* AlLu3O9SiYb in P21/c, monoclinic: r²SCAN volume of the unit cell 777.6 Å³, number of formula units Z 4, volume per atom 12.96 Å³
* high-temperature hexagonal cesium trichlorocuprate(II): MS2 volume of the unit cell 268.9 Å³, number of atoms in the cell 10
* AgAu in R-3m, rhombohedral: EAM (force field) volume of the unit cell (hexagonal axes) 100.6 Å³, number of formula units Z 3
* GaNi3Sn4Y2 in P-4m2, tetragonal: r²SCAN volume of the unit cell (10 atoms) 197.1 Å³
* Cd2SnSiP4 in I-4: SOGGA11 volume of the unit cell 375.5 Å³, number of formula units Z 2
* PtNi2Sn4 in R-3m: PET-OMat-S (machine-learned potential) volume of the unit cell (hexagonal axes, Z = 3) 412.6 Å³, volume per atom 19.65 Å³
* η6-Cu5Sn4: r²SCAN volume of the unit cell (54 atoms) 943.4 Å³
* Pt2SSe5V in P3m1, trigonal: rev-vdW-DF2 volume of the unit cell (9 atoms) 183.4 Å³
* CoNi2Zn in P4mm: r²SCAN volume of the unit cell (4 atoms) 44.81 Å³, volume per atom 11.20 Å³
* Ba2IP in R-3m, rhombohedral: HSE06 volume of the unit cell (hexagonal axes, 12 atoms) 488.5 Å³, volume per atom 40.71 Å³
* BaLiSe3Y in P21/m, monoclinic: r²SCAN volume of the unit cell 336.0 Å³, number of atoms in the cell 12
* Ge2MgS2Te in P-3m1, trigonal: r²SCAN volume of the unit cell (6 atoms) 128.7 Å³, volume per atom 21.45 Å³
* Ag3Pt in Pmmm, orthorhombic: r²SCAN volume of the unit cell (4 atoms) 66.63 Å³
* C2Si5 in R3m: PET-OMAD-S (machine-learned potential) volume of the unit cell (hexagonal axes, 42 atoms) 614.7 Å³
* As4TeTh5 in R-3m, rhombohedral: r2SCAN+rVV10 volume of the unit cell (hexagonal axes) 832.8 Å³, number of formula units Z 3
* Cd2InNa5O10Zr2 in C2/m, monoclinic: HSE06 volume of the unit cell 507.6 Å³, number of atoms in the cell 40
* V4Al5Ga in P-1: PBEsol volume of the unit cell (10 atoms) 143.2 Å³
* B8MnMoZr2 in Pmmm, orthorhombic: PET-OMat-S (machine-learned potential) volume of the unit cell (12 atoms) 111.2 Å³
* Ac3Fe2LiO9 in P-3m1, trigonal: r2SCAN+U volume of the unit cell (Z = 1) 181.8 Å³, volume per atom 12.12 Å³
* AgLiNbO6Ta in R3, rhombohedral: MACE-MPA-0 (machine-learned potential) volume of the unit cell (hexagonal axes) 361.2 Å³, number of atoms in the cell 30, volume per atom 12.04 Å³
* perovskite potassium trifluoronickelate: optB88-vdW (remark: doubtful) volume of the unit cell 63.35 Å³, number of atoms in the cell 5, volume per atom 12.67 Å³
* Ce2Na3ScSe6 in C2/m, monoclinic: r2SCAN+rVV10 volume of the unit cell 620.2 Å³, number of formula units Z 2
* Co4GeSi in P-6m2, hexagonal: r²SCAN volume of the unit cell (6 atoms) 64.51 Å³
* GaMn6Sn5Zr in P-6m2, hexagonal: PBE volume of the unit cell 219.6 Å³, number of atoms in the cell 13
* Co7Ti2 in Fmmm, orthorhombic: PBEsol volume of the unit cell 411.9 Å³, number of formula units Z 4
* Al3Rh in P4/mmm, tetragonal: PBEsol volume of the unit cell (Z = 1) 60.25 Å³
* Al3HfSc5 in P63/mcm, hexagonal: r²SCAN volume of the unit cell (18 atoms) 376.6 Å³, volume per atom 20.92 Å³
* lanthanum oxytelluride in I4/mmm, tetragonal: SevenNet-l3i5 (machine-learned potential) volume of the unit cell 225.9 Å³, number of atoms in the cell 10
* I6In2MgSr in R3, rhombohedral: r2SCAN+rVV10 volume of the unit cell (hexagonal axes, 30 atoms) 1242 Å³
* C3Hf4In in P63/mmc, hexagonal: r²SCAN volume of the unit cell (Z = 2) 240.8 Å³
* As2Ba2Ca in P21/c, monoclinic: r2SCAN+rVV10 volume of the unit cell (Z = 4) 703.4 Å³
* HfSi2Ti in P21/m, monoclinic: PBE volume of the unit cell (8 atoms) 128.9 Å³